Simulation summary

beryllium diboride (BeB₂) in No. 216 was studied in DFT-HSE06, where its calculated band gap equals 1.52 eV. Within r2SCAN+rVV10 with HSE06 band edges, a S-on-N substitution in C₁₂H₁₆CaK₂N₁₂O₁₆ in No. 12 (Wyckoff position 4g (0, 0.15, 0)) (remark: further charges may be stable) is found to have a transition level (+1/-1) above Ev of 3.94 eV and a transition level (+1/-1) below Ec of 2.26 eV. yttrium oxyselenide (Y₂O₂Se) in No. 164 (-2% [11-20] uniaxial strain) was studied in DFT-PBEsol, where its calculated band gap equals 1.90 eV. Within r2SCAN+rVV10, monolayer ZrSe2 on graphite is found to have an unrelaxed work of separation W_sep of 0.292 J m⁻², an interfacial spacing of 3.456 angstrom, a contact work function of 4.422 eV and a sheet-induced vacuum level shift of 0.763 eV. Li2EuGeSeS3 in Cm was studied in DFT-r2SCAN, where its total magnetic moment per atom equals 0.00 μ_B/atom. Within DFT-PBEsol, alpha-cadmium diphosphide (pressurized to 3 GPa) is found to have a directionally averaged hole effective mass (harmonic mean) of 0.520 mₑ. CaCeFeN3 in P21/m was studied in DFT-r2SCAN, where its electron effective mass me* along the c direction equals 4.3 mₑ, its electron effective mass along b equals 14 mₑ and its electron effective mass perpendicular to the bc plane equals 19 mₑ. Li4Be3(PO4)3Br in P-43n was studied in DFT-r2SCAN, where its Li RMS displacement per axis at 0 K equals 0.085 angstrom, its Be RMS displacement per axis at 0 K equals 0.059 angstrom, its P RMS displacement per axis at 0 K equals 0.039 angstrom, its O RMS displacement per axis at 0 K equals 0.055 angstrom and its Br RMS displacement per axis at 0 K equals 0.052 angstrom. amorphous Si60Al32Zr8 oxynitride with 51% N was studied in r2SCAN+rVV10 (remark: a learned potential made the glass), where its harmonic specific heat at 500 K equals 0.897 J g⁻¹ K⁻¹ and its harmonic specific heat at 600 K equals 0.955 J g⁻¹ K⁻¹. Within r2SCAN+rVV10, C10H10FNO3S in P-1 is found to have an electron effective mass along b of 5.4 mₑ, an electron effective mass at 8° from [10−1] of 25 mₑ and an electron effective mass at 13° from [101] of 43 mₑ. Sr₆Bi₂SbP in No. 14 was studied in r2SCAN+rVV10, where its E_form equals -1.16 eV per atom. copper gallium selenide (Cu₃Ga₄Se₈) in No. 81 was studied in DFT-r2SCAN, where its average Bader charge of Cu equals 0.46 e, its average Bader charge of Ga equals 1.05 e and its average Bader charge of Se equals -0.70 e.